According to LDA, RbKC2O2 in Cmcm (+1.5% uniaxial strain along [010]) has an average electron effective mass of 0.64 m₀. At the r2SCAN level, TiHg in P4/mmm shows a ρλ product along the least favorable axis of 17.6 ×10⁻¹⁶ Ω m². According to r2SCAN, InAuF6 in P4_12_12 has an average electron effective mass of 32.00 m₀. According to r2SCAN+rVV10, Al2InCsCl8 in R-3 has a chlorine 3p occupation number per atom of 5.5 and a DOS-weighted average of E − E_VBM over occupied Cl 3p states of -2.35 eV.